Simulation summary

| crystal | symmetry | functional | remark | result |
|---|---|---|---|---|
| BaSrGa4 | Immm | r2SCAN meta-GGA | - | second-order elastic constant C44 27.1 GPa; second-order elastic constant C55 26.5 GPa; second-order elastic constant C66 38.9 GPa |
| Sr2YGaS5 | Cmc21 | r2SCAN meta-GGA | - | second-order elastic constant C44 23.5 GPa; second-order elastic constant C55 39.0 GPa; second-order elastic constant C66 32.3 GPa |
| LaBiScO2 | Cmcm | r2SCAN meta-GGA | elastically unstable | second-order elastic constant C44 -0.3 GPa; second-order elastic constant C55 34.9 GPa; second-order elastic constant C66 -4.8 GPa |
| C5H6AgClN2O4 | P-1 | r²SCAN+rVV10 | - | second-order elastic constant C44 8.2 GPa; second-order elastic constant C55 13.5 GPa; second-order elastic constant C66 11.9 GPa; second-order elastic constant C14 2.6 GPa; second-order elastic constant C15 -7.7 GPa; second-order elastic constant C16 -4.9 GPa |
| YPt7 | Fm-3m | r2SCAN meta-GGA | - | second-order elastic constant C11 279 GPa; second-order elastic constant C12 194 GPa; second-order elastic constant C44 74.8 GPa |
| ζ-V2O5 | C2/m | r2SCAN meta-GGA | - | second-order elastic constant C11 64.1 GPa; second-order elastic constant C12 46.7 GPa; second-order elastic constant C13 25.4 GPa; second-order elastic constant C22 259 GPa; second-order elastic constant C23 65.5 GPa; second-order elastic constant C33 107 GPa |
| BaSrMgSi2O7 | P21 | r2SCAN meta-GGA | - | second-order elastic constant C46 0.5 GPa |
| CaCuSbSe3 | P21/m | r2SCAN meta-GGA | - | second-order elastic constant C44 14.3 GPa; second-order elastic constant C55 18.7 GPa; second-order elastic constant C66 35.1 GPa; second-order elastic constant C15 -6.7 GPa; second-order elastic constant C25 -3.3 GPa; second-order elastic constant C35 -5.7 GPa |
| C16H20Br4CdN6O8 | P-1 | r²SCAN+rVV10 | - | second-order elastic constant C45 -4.2 GPa; second-order elastic constant C46 6.1 GPa; second-order elastic constant C56 -0.6 GPa |
| ordered TaSe0.5S1.5 | P-6m2 | r²SCAN+rVV10 | - | second-order elastic constant C11 196 GPa; second-order elastic constant C12 61.8 GPa; second-order elastic constant C13 8.1 GPa; second-order elastic constant C33 51.1 GPa; second-order elastic constant C44 9.6 GPa |
| HfCl4 | P2/c | r²SCAN+rVV10 | - | second-order elastic constant C44 11.3 GPa; second-order elastic constant C55 7.4 GPa; second-order elastic constant C66 7.6 GPa; second-order elastic constant C15 2.9 GPa; second-order elastic constant C25 -2.4 GPa; second-order elastic constant C35 -7.3 GPa |
| Bi3Se4 | C2/m | r²SCAN+rVV10 | - | second-order elastic constant C11 50.5 GPa; second-order elastic constant C12 34.0 GPa; second-order elastic constant C13 33.7 GPa; second-order elastic constant C22 60.1 GPa; second-order elastic constant C23 36.8 GPa; second-order elastic constant C33 53.1 GPa |